crystal, space group, system, functional, remark, E_surf [J/m2]
Sn4PbS3Te2, R3m, "(11-20) surface, 8.6 Å film", PBEsol, doubtful: it includes the strain energy of another functional's geometry, 0.29
AcPdP, I41md, (112) surface, r2SCAN, -, 0.96
orthorhombic NiGe, Pnma, "(010) surface, 3.5 Å film", r2SCAN, -, 1.33
marcasite-type RuSb₂, Pnnm, (010) facet, r²SCAN+rVV10, -, 1.44